{"compound": "Na2NpN3", "space_group": "C2/m", "system": "237Np Mössbauer spectrum", "method": "r²SCAN", "Np Mössbauer shift δ (w.r.t. NpAl2) [mm/s]": -61, "e²qQ for Np [mm/s]": 98.29, "V_zz(Np) [×10²¹ V/m²]": 50.2, "asymmetry parameter η of the Np EFG tensor": 0.61}
{"compound": "Cs2KNp2S7", "space_group": "I4/mmm, no. 139", "system": "Np-237 Mossbauer data", "method": "r2SCAN+rVV10", "Np Mössbauer shift δ (w.r.t. NpAl2) [mm/s]": -27}